ordered Ba0.5Ca0.5MgSi (space group P-3m1, trigonal) by r²SCAN (remark: metallic, and in good metals electrons carry most of the heat) => B/G 1.35, speed of longitudinal sound waves 5.42 km s⁻¹, shear-wave speed c_s 3.31 km s⁻¹, mean sound speed 3.66 km s⁻¹, T_Debye 367 K, κ_L,min 0.76 W m⁻¹ K⁻¹
ScGe2TaO8 (space group I-4m2) by r²SCAN => B/G 2.35, speed of longitudinal sound waves 7.50 km s⁻¹, shear-wave speed c_s 3.91 km s⁻¹, mean sound speed 4.37 km s⁻¹, T_Debye 583 K, κ_L,min 1.7 W m⁻¹ K⁻¹
CoPd3Zn4 (space group P4/mmm) by r²SCAN (remark: metallic, and in good metals electrons carry most of the heat) => B/G 3.02, speed of longitudinal sound waves 4.78 km s⁻¹, shear-wave speed c_s 2.29 km s⁻¹, mean sound speed 2.57 km s⁻¹, T_Debye 321 K, κ_L,min 0.92 W m⁻¹ K⁻¹
Ca2MgAu (space group P4/mmm, tetragonal) by r²SCAN (remark: metallic, and in good metals electrons carry most of the heat) => B/G 2.01, speed of longitudinal sound waves 3.53 km s⁻¹, shear-wave speed c_s 1.93 km s⁻¹, mean sound speed 2.15 km s⁻¹, T_Debye 213 K, κ_L,min 0.46 W m⁻¹ K⁻¹